Computed values

DFT-HSE06 gives Al2FeSn4O in P-3m1 (remark: another spin order may be lower) a magnetic moment of 2.41 μB per formula unit.
DFT-r2SCAN gives Zn2NaBO4 in Pmn2_1 a magnetic moment of 0.00 μB per formula unit.
DFT-r2SCAN gives Cu3Zr2Sc in P4/mmm a magnetic moment of 0.00 μB per formula unit.
DFT-r2SCAN gives UAgS3 in Pnma a magnetic moment of 0.00 μB per formula unit.